Calculated properties

Q: What does DFT (r2SCAN) give for KSi (potassium silicide) in P4̄3n, cubic?
A: The mean net atomic charge of K from Bader analysis is 0.75 e and the mean net atomic charge of Si from Bader analysis is -0.75 e.

Task: estimate the r2SCAN + SOC result for CB electrons in Cd₂V₂O₇ (cadmium pyrovanadate) in C2/m, monoclinic.
Answer: Seebeck coefficient S at T = 300 K and doping concentration 1e+18 cm⁻³ -628 μV/K, Seebeck coefficient S at T = 300 K and doping concentration 1e+19 cm⁻³ -430 μV/K, Seebeck coefficient S at T = 300 K and doping concentration 1e+20 cm⁻³ -239 μV/K and Seebeck coefficient S at T = 300 K and doping concentration 1e+21 cm⁻³ -95 μV/K

Q: What does r2SCAN+rVV10 give for CaIn₂P₂(101̄0) [P6₃/mmc] grown on SrIn₂P₂(101̄0) [P6₃/mmc]?
A: The interfacial work of separation is 1.74 J/m2, the smallest cross-interface atomic separation is 2.61 Å and the interface dipole potential is 0.200 eV.

Task: estimate the DFT-PBEsol result for YAgS₂ in P2₁2₁2₁, orthorhombic (on the lattice of YAgSe2).
Answer: lowest zone-center optical phonon frequency (negative if imaginary) 24.68 cm-1

Task: estimate the r2SCAN+rVV10 result for I4/m Nb5Te4(110) on P63/mmc TaS2(0001).
Answer: interfacial work of separation 0.650 J/m2, smallest cross-interface atomic separation 2.69 Å and work function difference (Nb₅Te₄ minus TaS₂) -2.05 eV

Q: What does r2SCAN+rVV10 give for CsBiZn₂Br₈ in R3̄, rhombohedral?
A: The formation energy per atom is -1.12 eV atom⁻¹.

Q: What does DFT (r2SCAN) give for Mg₂Pt₉Bi in P4/mmm, tetragonal?
A: The PDOS(EF) of platinum 5d orbitals per eV per atom of Pt is 0.70, the PDOS(EF) of bismuth 6s orbitals per eV per atom of Bi is 0.012 and the PDOS(EF) of bismuth 6p orbitals per eV per atom of Bi is 0.14.

Task: estimate the r2SCAN+rVV10 result for a-GeSiTeSe (atomic ratio Ge:Si:Te:Se = 5:15:45:35) (remark: a learned potential made the glass; the alloy has partly unmixed; its conductivities tend to be high).
Answer: Cahill–Pohl κ_min at 300 K 0.23 W/m-K, Cahill minimum lattice thermal conductivity κ_min at high temperature 0.24 W/m-K, longitudinal sound velocity vl 2.13 km/s and shear wave velocity 1.16 km/s

Q: What does DFT (r2SCAN) give for Ba₃ZnNb₂O₉ (barium zinc niobate) in P3̄m1, trigonal?
A: The conduction-band Fröhlich electron–phonon coupling constant is 2.83, the electron polaron binding energy is 204 meV, the hole Fröhlich coupling constant is 3.54, the hole polaron binding energy is 258 meV and the average ħω_LO is 69 meV.

Task: estimate the r2SCAN+rVV10 with HSE06 band edges result for the Cl_S defect in 3R-molybdenum disulphide (site 3a at 0 0 0.42).
Answer: zero-phonon line (ZPL) for hole capture at q = 0 0.97 eV, E_rel (h⁺ capture at q = 0) 0.10 eV, avg. phonon energy (h⁺ capture at q = 0) 31 meV, lower limit of the Huang-Rhys parameter for hole capture at q = 0 3.2, classical activation energy for non-radiative capture of a hole by the defect with charge 0 1.85 eV and peak emission energy Eem for hole capture at charge 0 (if radiative) 0.86 eV

Task: estimate the DFT (r2SCAN) result for Ti₂Ir in Cmcm, orthorhombic.
Answer: worst-axis ρ0λ 28.0 ×10⁻¹⁶ Ω m²

Task: estimate the DFT (r2SCAN) result for CrGe₂ in I4/mmm, tetragonal (on the lattice of CrSi2).
Answer: average DOS within approximately ±0.2 eV of the Fermi level 0.106 states/eV per atom

Q: What does DFT (r2SCAN) give for La₂Cu₄InSn₃ in P4̄m2, tetragonal?
A: The Sn 5p PDOS per atom integrated over occupied states is 3.1 and the barycentre of the filled part of the Sn 5p band referenced to the Fermi energy is -2.73 eV.

Q: What does DFT (r2SCAN) give for LiAcSi in P63/mmc?
A: The Vzz at the Li nucleus is 0.33 ×10²¹ V/m², the EFG asymmetry (Li) is 0.00, the Li quadrupolar coupling magnitude is 0.321 MHz, the highest ν_NQR(Li) is 0.160 MHz, the Vzz at the Ac nucleus is -6.08 ×10²¹ V/m² and the EFG asymmetry (Ac) is 0.00.

Q: What does DFT (r2SCAN) give for Zr₂VPtN in P4/mmm, tetragonal?
A: The G is 103 GPa, the Young's modulus (Y) is 263 GPa, the transverse contraction ratio is 0.27, the theoretical density is 9.41 g/cm3, the hydrostatic bulk modulus is 192 GPa and the AU is 0.39.

Q: What does DFT (r2SCAN) give for Zr₅Sb₃N in P6₃/mcm, hexagonal?
A: The theoretical density is 7.82 g/cm3, the energy relative to the most stable decomposition products is 30 meV per atom, the cohesion energy is 5.59 eV atom⁻¹ and the DOS at the Fermi level is 0.63 per eV per atom.